Simulation summary

Task: estimate the r2SCAN+rVV10 with HSE06 band edges result for tetragonal magnesium fluoride (100) covered by cubic lanthanum phosphide (100).
Answer: valence band offset E_v(LaP) − E_v(MgF2) 7.24 eV and conduction band offset E_c(LaP) − E_c(MgF2) -2.32 eV

Task: estimate the r2SCAN with HSE06's shift result for aluminum titanium lanthanum oxide glass (Ti/(Al+Ti+La) = 0.29, La/(Al+Ti+La) = 0.1) (remark: a learned potential made the glass).
Answer: computed Tauc-plot optical bandgap 4.379 eV and n(633 nm) 1.960

Q: What does PET-OMAD-S (machine-learned potential) give for orthorhombic Sc2TiN (scandium titanium nitride) [Immm]?
A: The min. optical phonon freq. at Γ (imag. as negative) is 184.6 1/cm.

Q: What does r²SCAN give for monoclinic Y-Cu-Ag compound Y8CuAg2 [C2/m]?
A: The Y 4d partial density of states at the Fermi level per eV per Y atom is 0.97, the Cu 3d partial density of states at the Fermi level per eV per Cu atom is 0.21 and the Ag 4d partial density of states at the Fermi level per eV per Ag atom is 0.057.